Computed values

## tetragonal Fe2B (I4/mcm), plane: (0 0 1), along: 1 0 0
DFT (r2SCAN) results
peak shear stress of the perfect crystal on (001) along the a axis: 29.1 GPa
shear strain corresponding to the ideal shear strength: 30 %